DFT results

r²SCAN+rVV10 predicts that HgCdSe2 (Pna21) has a cell volume (16 atoms) of 459.4 Å³.
r2SCAN gives delafossite copper indium oxide a cell volume (hexagonal axes) of 164.0 Å³ and a number of atoms in the cell of 12.
OFR2 predicts that tetragonal intermetallic CaLiSn (I4/mmm, #139) has a cell volume of 303.1 Å³, a number of atoms in the cell of 12 and a volume per atom of 25.26 Å³.
r2SCAN predicts that tetragonal intermetallic VNi2Al3 (P4/mmm, #123) has a cell volume of 75.04 Å³, a number of formula units Z of 1 and a volume per atom of 12.51 Å³.